First-principles data

We ran r2SCAN on CrCoKF$_6$ [F$\bar{4}$3m] and found that its ρ is 3.58 g cm⁻³, its signed distance to the hull of all other phases (positive above) is 13 meV/atom and its cohesion energy is 4.43 eV per atom.
When AlCaSiH [P$\bar{3}$m1] is calculated with r²SCAN+D3, the ρ is 2.31 g cm⁻³ and the signed distance to the hull of all other phases (positive above) is 16 meV/atom.
When ZnNi$_4$MgP$_2$ [Pm] is calculated with r2SCAN, the ρ is 6.34 g cm⁻³, the cohesion energy is 3.95 eV per atom and the N(E$_F$) is 0.42 per eV per atom.
When TlMg$_4$Sb$_2$As [P4/mmm] is calculated with r2SCAN, the ρ is 4.62 g cm⁻³, the signed distance to the hull of all other phases (positive above) is 68 meV/atom and the cohesion energy is 2.56 eV per atom.
When BaZn2Sb2 [Pnma] is calculated with r²SCAN+D3, the ρ is 6.22 g cm⁻³ and the signed distance to the hull of all other phases (positive above) is -58 meV/atom.
When copper antimony diselenide [F$\bar{4}$3m] is calculated with r2SCAN, the ρ is 5.81 g cm⁻³, the signed distance to the hull of all other phases (positive above) is 149 meV/atom and the cohesion energy is 2.98 eV per atom.
We ran r2SCAN on Al$_6$TcTi [P4/mmm] and found that its ρ is 4.27 g cm⁻³, its signed distance to the hull of all other phases (positive above) is 17 meV/atom, its cohesion energy is 4.51 eV per atom and its N(E$_F$) is 0.22 per eV per atom.
When Ti$_3$OS [Pnma] (spin-unpolarized) is calculated with PBE, the ρ is 5.04 g cm⁻³, the cohesion energy is 6.02 eV per atom and the N(E$_F$) is 0.75 per eV per atom.
When wurtz-stannite SnCdLi$_2$S$_4$ is calculated with r²SCAN+rVV10, the ρ is 3.45 g cm⁻³, the signed distance to the hull of all other phases (positive above) is -12 meV/atom and the cohesion energy is 3.55 eV per atom.
We ran r2SCAN on cadmium metasilicate [R$\bar{3}$] and found that its ρ is 6.05 g cm⁻³, its signed distance to the hull of all other phases (positive above) is 151 meV/atom and its cohesion energy is 5.07 eV per atom. When CdSiO3 (phase not stated) is measured, the density is 4.9 g/cm³.
We ran r2SCAN on Fe$_3$Ti$_3$Ge$_2$Si [P$\bar{6}$2m] and found that its ρ is 6.53 g cm⁻³, its signed distance to the hull of all other phases (positive above) is -9 meV/atom, its cohesion energy is 5.06 eV per atom and its N(E$_F$) is 0.45 per eV per atom.
When CuRhRuZr$_6$ [I4cm] is calculated with r2SCAN, the ρ is 7.71 g cm⁻³, the cohesion energy is 5.90 eV per atom and the N(E$_F$) is 1.17 per eV per atom.
When mercury telluride [Cmcm] is calculated with r²SCAN+D4, the ρ is 9.45 g cm⁻³, the signed distance to the hull of all other phases (positive above) is 176 meV/atom and the N(E$_F$) is 0.37 per eV per atom. Experiment gives HgTe (zincblende, F-43m) a density of 8.12 g/cm³ (calculated from unit cell).
When lithium aluminum selenide [I$\bar{4}$2d] is calculated with PBE, the ρ is 3.36 g cm⁻³, the signed distance to the hull of all other phases (positive above) is -81 meV/atom and the cohesion energy is 3.67 eV per atom.
We ran PBEsol on Al$_3$Mg$_{14}$Ba$_2$ [R$\bar{3}$m] and found that its ρ is 2.50 g cm⁻³ and its N(E$_F$) is 0.44 per eV per atom.
We ran r²SCAN+rVV10 on hafnium trifluoride [Pm$\bar{3}$m] and found that its ρ is 5.44 g cm⁻³, its cohesion energy is 5.77 eV per atom and its N(E$_F$) is 0.433 per eV per atom.